Computed values

Calculations on ZnS(110) (F-43m)/LaRhO3(100) (Pnma) with r2SCAN+rVV10 with HSE06 band edges yield a VBO (ZnS relative to LaRhO3) of -0.83 eV and a CBO (ZnS relative to LaRhO3) of 0.43 eV. With r2SCAN+rVV10 with HSE06 band edges, we obtain for RbGeI3(110) (Pm-3m)/ZnSiO3(010) (C2/c) a VBO (RbGeI3 relative to ZnSiO3) of 4.03 eV and a CBO (RbGeI3 relative to ZnSiO3) of -1.17 eV. With r2SCAN+rVV10 with HSE06 band edges, we obtain for AlSb(110) (F-43m)/MoTe2(0001) (P6_3/mmc), fit 2 a VBO (AlSb relative to MoTe2) of 0.116 eV and a CBO (AlSb relative to MoTe2) of 0.462 eV. With r2SCAN+rVV10 with HSE06 band edges, we obtain for ZnSnP2(101) (I-42d)/CuInSe2(101) (I-42d), fit 2 (remark: this method missed its lab check) a VBO (ZnSnP2 relative to CuInSe2) of 0.28 eV and a CBO (ZnSnP2 relative to CuInSe2) of 1.26 eV. Calculations on I-42d CuAlSe2(101) on I-42d AgGaS2(101) with HSE (remark: not checked against measurements) yield a VBO (CuAlSe2 relative to AgGaS2) of 0.69 eV and a CBO (CuAlSe2 relative to AgGaS2) of 0.72 eV. With r2SCAN+rVV10, we obtain for InGaP2(001) (P-4m2) [zincblende (100)]/ZnSnAs2(100) (I-42d), fit 4 (remark: not checked against measurements) a VBO (InGaP2 relative to ZnSnAs2) of -0.45 eV and a CBO (InGaP2 relative to ZnSnAs2) of 0.65 eV. Calculations on BeSe(111)A (F-43m)/Si3N4(0001) (P6_3/m) with r2SCAN+rVV10 with HSE06 band edges yield a VBO (BeSe relative to Si3N4) of -0.306 eV and a CBO (BeSe relative to Si3N4) of -2.76 eV. With r2SCAN+rVV10 with HSE06 band edges, we obtain for P-43m Cu3TaTe4(100) on Pm-3m ScF3(100) a VBO (Cu3TaTe4 relative to ScF3) of 6.60 eV and a CBO (Cu3TaTe4 relative to ScF3) of -0.564 eV. With r2SCAN+rVV10 with HSE06 band edges, we obtain for BN(0001) (P6_3/mmc)/CdSe(0001)B (P6_3mc), fit 2 a VBO (BN relative to CdSe) of -1.66 eV and a CBO (BN relative to CdSe) of 2.40 eV. With r2SCAN+rVV10 with HSE06 band edges, we obtain for TiS3(001) (P2_1/m)/SrF2(111) (Fm-3m) a VBO (TiS3 relative to SrF2) of 3.42 eV and a CBO (TiS3 relative to SrF2) of -4.56 eV. With r2SCAN+rVV10 with HSE06 band edges, we obtain for I-42d CuGaSe2(101) on P-4m2 InGaAs2(100) [zincblende (110)] a VBO (CuGaSe2 relative to InGaAs2) of -0.38 eV and a CBO (CuGaSe2 relative to InGaAs2) of 0.42 eV. Calculations on Ca2Ge(100) (Pnma)/AgI(100) (F-43m) with r2SCAN+rVV10 with HSE06 band edges yield a VBO (Ca2Ge relative to AgI) of 2.41 eV and a CBO (Ca2Ge relative to AgI) of 0.827 eV. With r2SCAN+rVV10 with HSE06 band edges, we obtain for TbN(100) (Fm-3m)/KF(100) (Fm-3m) (remark: 4f levels left out) a VBO (TbN relative to KF) of 6.41 eV and a CBO (TbN relative to KF) of -1.26 eV. With r2SCAN+rVV10 with HSE06 band edges, we obtain for R-3 CaSnF6(01-12) on I41/amd TiO2(101) a VBO (CaSnF6 relative to TiO2) of -2.54 eV and a CBO (CaSnF6 relative to TiO2) of 1.84 eV. Calculations on Bi2O2Se(101) (I4/mmm)/SnSe2(0001) (P-3m1) with r2SCAN+rVV10 with HSE06 band edges yield a VBO (Bi2O2Se relative to SnSe2) of 0.73 eV. Calculations on Cr2O3(0001) (R-3c)/Ga2O3(0001) (R-3c) with r2SCAN+rVV10 with HSE06 band edges yield a VBO (Cr2O3 relative to Ga2O3) of 1.42 eV and a CBO (Cr2O3 relative to Ga2O3) of 1.33 eV. Calculations on Li2ZrF6(10-10) (P-31m)/SnO2(100) (P4_2/mnm) with r2SCAN+rVV10 with HSE06 band edges yield a VBO (Li2ZrF6 relative to SnO2) of -2.46 eV and a CBO (Li2ZrF6 relative to SnO2) of 3.67 eV. With r2SCAN+rVV10 with HSE06 band edges, we obtain for Cu3TaS4(110) (P-43m)/AlGaN2(100) (Pmc2_1) [wurtzite (11-20)] a VBO (Cu3TaS4 relative to AlGaN2) of 0.45 eV and a CBO (Cu3TaS4 relative to AlGaN2) of -1.10 eV. Calculations on NaCl(100) (Fm-3m)/CuInS2(101) (I-42d), fit 2 with r2SCAN+rVV10 with HSE06 band edges yield a VBO (NaCl relative to CuInS2) of -2.05 eV and a CBO (NaCl relative to CuInS2) of 3.45 eV. Calculations on Pbam PbZrO3(001) on Pnma SrZrO3(010) with r2SCAN+rVV10 with HSE06 band edges yield a VBO (PbZrO3 relative to SrZrO3) of 1.01 eV and a CBO (PbZrO3 relative to SrZrO3) of -0.762 eV. Calculations on Ge(100) (Fd-3m)/ZnSiAs2(100) (I-42d), fit 3 with HSE (remark: this method missed its lab check) yield a VBO (Ge relative to ZnSiAs2) of 0.88 eV and a CBO (Ge relative to ZnSiAs2) of -0.10 eV. Calculations on NaCl(110) (Fm-3m)/Bi2MgO6(110) (P4_2/mnm) with r2SCAN+rVV10 with HSE06 band edges yield a VBO (NaCl relative to Bi2MgO6) of -0.156 eV and a CBO (NaCl relative to Bi2MgO6) of 5.46 eV. Calculations on AlN(11-20) (P6_3mc)/HfO2(100) (P4_2/nmc) with r2SCAN+rVV10 with HSE06 band edges yield a VBO (AlN relative to HfO2) of 1.35 eV and a CBO (AlN relative to HfO2) of 0.691 eV. Calculations on Ba3In2O6(001) (I4/mmm)/BaTiO3(010) (Amm2), fit 2 with r2SCAN+rVV10 with HSE06 band edges yield a VBO (Ba3In2O6 relative to BaTiO3) of 1.59 eV and a CBO (Ba3In2O6 relative to BaTiO3) of 0.188 eV. With r2SCAN+rVV10 with HSE06 band edges, we obtain for Sr3P2O8(01-15) (R-3m)/ScAl3N4(010) (Cm) [wurtzite (11-20)] a VBO (Sr3P2O8 relative to ScAl3N4) of -2.48 eV and a CBO (Sr3P2O8 relative to ScAl3N4) of 0.0198 eV. Calculations on Pnma MoO3(100) on P4/nmm SrHBr(001) with r2SCAN+rVV10 with HSE06 band edges yield a VBO (MoO3 relative to SrHBr) of -1.94 eV and a CBO (MoO3 relative to SrHBr) of -3.51 eV. Calculations on Gd2O3(110) (Ia-3)/Li2Se(110) (Fm-3m) with r2SCAN+rVV10 with HSE06 band edges (remark: 4f levels left out) yield a VBO (Gd2O3 relative to Li2Se) of -1.73 eV and a CBO (Gd2O3 relative to Li2Se) of -0.02 eV. Calculations on BiNbO4(010) (Pnna)/Si(110) (Fd-3m) with r2SCAN+rVV10 with HSE06 band edges yield a VBO (BiNbO4 relative to Si) of -2.93 eV. Calculations on P4/nmm LaOCl(001) on C2/m Ga2O3(100) with r2SCAN+rVV10 with HSE06 band edges yield a VBO (LaOCl relative to Ga2O3) of -0.261 eV and a CBO (LaOCl relative to Ga2O3) of 1.17 eV. Calculations on PtO2(100) (Pnnm)/AlInP2(112) (P-4m2) [zincblende (110)] with r2SCAN+rVV10 with HSE06 band edges yield a VBO (PtO2 relative to AlInP2) of -0.33 eV and a CBO (PtO2 relative to AlInP2) of -0.40 eV. Calculations on PtF4(010) (Fdd2)/Sc2O2S(0001) (P6_3/mmc) with r2SCAN+rVV10 with HSE06 band edges yield a VBO (PtF4 relative to Sc2O2S) of -1.95 eV and a CBO (PtF4 relative to Sc2O2S) of -1.89 eV. With r2SCAN+rVV10 with HSE06 band edges, we obtain for InGaAs2(100) (P-4m2) [zincblende (110)]/BaTiO3(11-20) (R3m) a VBO (InGaAs2 relative to BaTiO3) of 3.45 eV and a CBO (InGaAs2 relative to BaTiO3) of 0.34 eV.